DFT results

## Gd<sub>2</sub>NBr<sub>3</sub> in P-1
r²SCAN+rVV10 results
constant-volume heat capacity at 50 K: 61.2 J/(mol K)
constant-volume heat capacity at 100 K: 101.4 J/(mol K)
constant-volume heat capacity at 200 K: 127.2 J/(mol K)
constant-volume heat capacity at 298 K: 137.4 J/(mol K)
constant-volume heat capacity at 600 K: 145.8 J/(mol K)
constant-volume heat capacity at 1000 K: 148.2 J/(mol K)

## Ag<sub>6</sub>TaVS<sub>8</sub> in P-4m2
r²SCAN+rVV10 results
constant-volume heat capacity at 50 K: 136 J/(mol K)
constant-volume heat capacity at 100 K: 230 J/(mol K)
constant-volume heat capacity at 200 K: 328 J/(mol K)
constant-volume heat capacity at 298 K: 363 J/(mol K)
constant-volume heat capacity at 600 K: 389 J/(mol K)
constant-volume heat capacity at 1000 K: 395 J/(mol K)

## CdZnGe2P4 in I-4
r2SCAN results
constant-volume heat capacity at 50 K: 45.6 J/(mol K)
constant-volume heat capacity at 100 K: 95.2 J/(mol K)
constant-volume heat capacity at 200 K: 154.4 J/(mol K)
constant-volume heat capacity at 298 K: 176.0 J/(mol K)
constant-volume heat capacity at 600 K: 193.6 J/(mol K)
constant-volume heat capacity at 1000 K: 197.6 J/(mol K)

## BiSb<sub>3</sub>Se<sub>6</sub> in P2<sub>1</sub>/m
r²SCAN+rVV10 results
constant-volume heat capacity at 50 K: 124 J/(mol K)
constant-volume heat capacity at 100 K: 199 J/(mol K)
constant-volume heat capacity at 200 K: 235 J/(mol K)
constant-volume heat capacity at 298 K: 243 J/(mol K)
constant-volume heat capacity at 600 K: 248 J/(mol K)
constant-volume heat capacity at 1000 K: 249 J/(mol K)

## Ca<sub>5</sub>TeSe<sub>4</sub> in I4/m
r²SCAN+rVV10 results
constant-volume heat capacity at 50 K: 81 J/(mol K)
constant-volume heat capacity at 100 K: 173 J/(mol K)
constant-volume heat capacity at 200 K: 225 J/(mol K)
constant-volume heat capacity at 298 K: 238 J/(mol K)
constant-volume heat capacity at 600 K: 247 J/(mol K)
constant-volume heat capacity at 1000 K: 248 J/(mol K)

## Ba<sub>3</sub>InS<sub>4</sub>Cl in I4/mcm
r²SCAN+rVV10 results
constant-volume heat capacity at 50 K: 91.8 J/(mol K)
constant-volume heat capacity at 100 K: 157.5 J/(mol K)
constant-volume heat capacity at 200 K: 199.8 J/(mol K)
constant-volume heat capacity at 298 K: 212.4 J/(mol K)
constant-volume heat capacity at 600 K: 221.4 J/(mol K)
constant-volume heat capacity at 1000 K: 223.2 J/(mol K)

## RbLuBeF6 in P21/m
r2SCAN results
constant-volume heat capacity at 50 K: 43.2 J/(mol K)
constant-volume heat capacity at 100 K: 95.4 J/(mol K)
constant-volume heat capacity at 200 K: 154.8 J/(mol K)
constant-volume heat capacity at 298 K: 181.8 J/(mol K)
constant-volume heat capacity at 600 K: 210.6 J/(mol K)
constant-volume heat capacity at 1000 K: 218.7 J/(mol K)

## Ti2GeSi in P21/m
r2SCAN results
constant-volume heat capacity at 50 K: 10.8 J/(mol K)
constant-volume heat capacity at 100 K: 40.8 J/(mol K)
constant-volume heat capacity at 200 K: 75.2 J/(mol K)
constant-volume heat capacity at 298 K: 87.2 J/(mol K)
constant-volume heat capacity at 600 K: 96.4 J/(mol K)
constant-volume heat capacity at 1000 K: 98.4 J/(mol K)

## tetragonal MgF<sub>2</sub>
r2SCAN results
constant-volume heat capacity at 50 K: 5.1 J/(mol K)
constant-volume heat capacity at 100 K: 21.6 J/(mol K)
constant-volume heat capacity at 200 K: 48.0 J/(mol K)
constant-volume heat capacity at 298 K: 60.0 J/(mol K)
constant-volume heat capacity at 600 K: 70.5 J/(mol K)
constant-volume heat capacity at 1000 K: 73.2 J/(mol K)
observed: heat capacity 61.6 J/(mol K) (298 K)

## Ag<sub>5</sub>Mg<sub>3</sub>F<sub>12</sub> in P-62m
r2SCAN results
constant-volume heat capacity at 50 K: 122 J/(mol K)
constant-volume heat capacity at 100 K: 250 J/(mol K)
constant-volume heat capacity at 200 K: 392 J/(mol K)
constant-volume heat capacity at 298 K: 444 J/(mol K)
constant-volume heat capacity at 600 K: 484 J/(mol K)
constant-volume heat capacity at 1000 K: 494 J/(mol K)

## tetragonal PrVO<sub>4</sub> in I4<sub>1</sub>/amd
r2SCAN results
constant-volume heat capacity at 50 K: 19.2 J/(mol K)
constant-volume heat capacity at 100 K: 52.8 J/(mol K)
constant-volume heat capacity at 200 K: 91.8 J/(mol K)
constant-volume heat capacity at 298 K: 111.6 J/(mol K)
constant-volume heat capacity at 600 K: 136.2 J/(mol K)
constant-volume heat capacity at 1000 K: 144.6 J/(mol K)

## La<sub>3</sub>Si<sub>2</sub>O<sub>8</sub>Cl in C2/c
r2SCAN results
constant-volume heat capacity at 50 K: 55 J/(mol K)
constant-volume heat capacity at 100 K: 127 J/(mol K)
constant-volume heat capacity at 200 K: 211 J/(mol K)
constant-volume heat capacity at 298 K: 258 J/(mol K)
constant-volume heat capacity at 600 K: 316 J/(mol K)
constant-volume heat capacity at 1000 K: 336 J/(mol K)

## CaLu<sub>2</sub>O<sub>4</sub> in Pnma
r2SCAN results
constant-volume heat capacity at 50 K: 26.6 J/(mol K)
constant-volume heat capacity at 100 K: 67.2 J/(mol K)
constant-volume heat capacity at 200 K: 119.7 J/(mol K)
constant-volume heat capacity at 298 K: 144.2 J/(mol K)
constant-volume heat capacity at 600 K: 165.9 J/(mol K)
constant-volume heat capacity at 1000 K: 171.5 J/(mol K)

## Cs<sub>3</sub>PuO<sub>4</sub>(OH)<sub>2</sub>·3H<sub>2</sub>O in C2/c
r2SCAN results
constant-volume heat capacity at 50 K: 109 J/(mol K)
constant-volume heat capacity at 100 K: 187 J/(mol K)
constant-volume heat capacity at 200 K: 273 J/(mol K)
constant-volume heat capacity at 298 K: 326 J/(mol K)
constant-volume heat capacity at 600 K: 403 J/(mol K)
constant-volume heat capacity at 1000 K: 445 J/(mol K)

## Cs<sub>2</sub>RbV<sub>3</sub>F<sub>12</sub> in P-1
r²SCAN+U results
constant-volume heat capacity at 50 K: 117 J/(mol K)
constant-volume heat capacity at 100 K: 218 J/(mol K)
constant-volume heat capacity at 200 K: 333 J/(mol K)
constant-volume heat capacity at 298 K: 383 J/(mol K)
constant-volume heat capacity at 600 K: 430 J/(mol K)
constant-volume heat capacity at 1000 K: 441 J/(mol K)

## BaMo2O5(SeO3)2 in Cmc21
r2SCAN results
constant-volume heat capacity at 50 K: 74 J/(mol K)
constant-volume heat capacity at 100 K: 150 J/(mol K)
constant-volume heat capacity at 200 K: 245 J/(mol K)
constant-volume heat capacity at 298 K: 299 J/(mol K)
constant-volume heat capacity at 600 K: 365 J/(mol K)
constant-volume heat capacity at 1000 K: 386 J/(mol K)

## La<sub>2</sub>ScSbO<sub>7</sub> in Imma
r2SCAN results
constant-volume heat capacity at 50 K: 33 J/(mol K)
constant-volume heat capacity at 100 K: 91 J/(mol K)
constant-volume heat capacity at 200 K: 176 J/(mol K)
constant-volume heat capacity at 298 K: 218 J/(mol K)
constant-volume heat capacity at 600 K: 257 J/(mol K)
constant-volume heat capacity at 1000 K: 268 J/(mol K)

## Ca<sub>3</sub>In<sub>2</sub>P<sub>4</sub> in Pnnm
r2SCAN results
constant-volume heat capacity at 50 K: 55.8 J/(mol K)
constant-volume heat capacity at 100 K: 128.7 J/(mol K)
constant-volume heat capacity at 200 K: 189.0 J/(mol K)
constant-volume heat capacity at 298 K: 207.0 J/(mol K)
constant-volume heat capacity at 600 K: 219.6 J/(mol K)
constant-volume heat capacity at 1000 K: 223.2 J/(mol K)

## Ca<sub>2</sub>Co<sub>3</sub>O<sub>8</sub> in P-1
r²SCAN+U results
constant-volume heat capacity at 50 K: 17 J/(mol K)
constant-volume heat capacity at 100 K: 69 J/(mol K)
constant-volume heat capacity at 200 K: 170 J/(mol K)
constant-volume heat capacity at 298 K: 233 J/(mol K)
constant-volume heat capacity at 600 K: 296 J/(mol K)
constant-volume heat capacity at 1000 K: 313 J/(mol K)

## PbSe<sub>3</sub> in P2<sub>1</sub>/m
r²SCAN+rVV10 results
constant-volume heat capacity at 50 K: 56.0 J/(mol K)
constant-volume heat capacity at 100 K: 80.0 J/(mol K)
constant-volume heat capacity at 200 K: 92.8 J/(mol K)
constant-volume heat capacity at 298 K: 96.4 J/(mol K)
constant-volume heat capacity at 600 K: 98.8 J/(mol K)
constant-volume heat capacity at 1000 K: 99.6 J/(mol K)

## Ca<sub>2</sub>V<sub>2</sub>O<sub>7</sub> in P-1
r2SCAN results
constant-volume heat capacity at 50 K: 30 J/(mol K)
constant-volume heat capacity at 100 K: 89 J/(mol K)
constant-volume heat capacity at 200 K: 164 J/(mol K)
constant-volume heat capacity at 298 K: 204 J/(mol K)
constant-volume heat capacity at 600 K: 250 J/(mol K)
constant-volume heat capacity at 1000 K: 265 J/(mol K)
observed: heat capacity 213.9 J/(mol K) (298 K)

## Li<sub>6</sub>ZnO<sub>4</sub> in P4<sub>2</sub>/nmc
r2SCAN results
constant-volume heat capacity at 50 K: 11 J/(mol K)
constant-volume heat capacity at 100 K: 52 J/(mol K)
constant-volume heat capacity at 200 K: 144 J/(mol K)
constant-volume heat capacity at 298 K: 197 J/(mol K)
constant-volume heat capacity at 600 K: 251 J/(mol K)
constant-volume heat capacity at 1000 K: 265 J/(mol K)

## AuSbTe in C2/c
r²SCAN+rVV10 results
constant-volume heat capacity at 50 K: 39.3 J/(mol K)
constant-volume heat capacity at 100 K: 61.2 J/(mol K)
constant-volume heat capacity at 200 K: 70.8 J/(mol K)
constant-volume heat capacity at 298 K: 72.9 J/(mol K)
constant-volume heat capacity at 600 K: 74.4 J/(mol K)
constant-volume heat capacity at 1000 K: 74.7 J/(mol K)

## Mg2ScCr3S8 in R-3m
r2SCAN results
constant-volume heat capacity at 50 K: 43 J/(mol K)
constant-volume heat capacity at 100 K: 144 J/(mol K)
constant-volume heat capacity at 200 K: 265 J/(mol K)
constant-volume heat capacity at 298 K: 307 J/(mol K)
constant-volume heat capacity at 600 K: 337 J/(mol K)
constant-volume heat capacity at 1000 K: 344 J/(mol K)